We ran AM05 on Na in Im-3m and found that its unit cell volume (2 atoms) is 73.23 Å³. When herzenbergite (SnS) is calculated with r²SCAN-L, the volume of the conventional unit cell (Z = 4) is 204.9 Å³ and the volume per atom is 25.61 Å³. We ran DFT-LDA on 1T-PdTe2 and found that its volume of the conventional unit cell (Z = 1) is 70.36 Å³. We ran r²SCAN+D3(BJ) on BiInSTe2 in R3m and found that its volume of the conventional unit cell (hexagonal axes) is 890.7 Å³ and its number of formula units Z is 6. When SnSi3Ge4 in P-43m is calculated with DFT-LDA, the volume of the conventional unit cell is 179.4 Å³ and the number of atoms in the cell is 8. When Li2BiNbO6 in R3 is calculated with DFT (PBEsol), the unit cell volume (hexagonal axes) is 353.6 Å³, the number of atoms in the cell is 30 and the volume per atom is 11.79 Å³. When ε-Cu3Sb in Pmmn is calculated with MACE-MPA-0 (machine-learned potential), the volume of the conventional unit cell is 120.0 Å³ and the number of atoms in the cell is 8. When Ba3Cd2Sb4 in C2/m is calculated with DFT (PBEsol), the volume of the unit cell is 606.5 Å³ and the number of formula units Z is 2. When Na6AuTe2F in Fm-3m is calculated with DFT (PBE), the cell volume V (40 atoms) is 1026 Å³. We ran r2SCAN meta-GGA on Nb3V2Te4 in Cm and found that its volume of the unit cell (Z = 2) is 384.8 Å³. We ran EAM (force field) on W3Ag in Pm-3m and found that its unit-cell volume (4 atoms) is 70.40 Å³ and its volume per atom is 17.60 Å³. We ran DFT-LDA on pyrite FeS2 in Pa-3 and found that its unit cell volume (12 atoms) is 148.6 Å³ and its volume per atom is 12.38 Å³. We ran PET-OMAD-S (machine-learned potential) on KAuF4 in I4/mcm and found that its unit-cell volume (Z = 4) is 413.8 Å³. When CsCl-type CsF in Pm-3m is calculated with vdW-DF-cx, the volume of the unit cell (Z = 1) is 44.86 Å³. When KGaTe2 in I4/mcm is calculated with DFT (PBEsol), the conventional cell volume (16 atoms) is 495.0 Å³. We ran r2SCAN meta-GGA on Sc16IrGa6Al9 in Fm-3m and found that its cell volume (Z = 4) is 2403 Å³ and its volume per atom is 18.77 Å³. When ordered InAs0.125P0.875 in Pm is calculated with r²SCAN+rVV10, the unit-cell volume (16 atoms) is 412.6 Å³. When Pd2AgZn in P4/mmm is calculated with r2SCAN meta-GGA, the unit cell volume is 59.96 Å³ and the number of atoms in the cell is 4. When SrCd2As2 in P-3m1 is calculated with r2SCAN meta-GGA, the unit cell volume (Z = 1) is 129.3 Å³. When SrZnPd4 in Cmmm is calculated with vdW-DF2, the unit-cell volume (12 atoms) is 247.1 Å³. When Co2BeAl in Fm-3m is calculated with DFT (PBEsol), the cell volume (16 atoms) is 159.4 Å³. When Fr2TlSbBr6 in Fm-3m is calculated with r²SCAN+rVV10, the unit cell volume (Z = 4) is 1603 Å³ and the volume per atom is 40.08 Å³. When In2GaAlO6 in P-6m2 is calculated with PBE+D3, the cell volume V is 115.9 Å³ and the number of formula units Z is 1. We ran MACE-MPA-0 (machine-learned potential) on delafossite LaCuO2 and found that its unit cell volume (hexagonal axes) is 221.1 Å³ and its number of formula units Z is 3. We ran DFT (PBE) on InGaO3 in P63/mmc and found that its cell volume V (10 atoms) is 120.1 Å³ and its volume per atom is 12.01 Å³. When Cd2Pb2AsP2Sb in C2 is calculated with r2SCAN meta-GGA, the volume of the unit cell is 479.3 Å³ and the number of atoms in the cell is 16. We ran DFT (PBEsol) on CrCoPt6 in P4mm and found that its unit cell volume is 113.8 Å³ and its number of formula units Z is 1. When Ge2Sb2STe4 in Cm is calculated with DFT-LDA, the unit-cell volume is 515.4 Å³ and the number of formula units Z is 2. When CuMnTaO4 in P4322 is calculated with PBE+U, the cell volume is 374.1 Å³, the number of formula units Z is 4 and the volume per atom is 13.36 Å³. When Cu2ZnBr4 in P-42m is calculated with r2SCAN meta-GGA, the volume of the conventional unit cell is 177.4 Å³ and the number of atoms in the cell is 7. When LaAlGeTe in P-3m1 is calculated with r²SCAN+rVV10, the cell volume is 233.0 Å³ and the number of atoms in the cell is 8. We ran DFT (PBEsol) on CoAuNi2Ge4 in Pm and found that its volume of the unit cell is 113.3 Å³ and its number of atoms in the cell is 8.